DFT results

## CaRuFeGe2 (I-4m2, #119)
LDA results
net moment: 1.44 μB/formula unit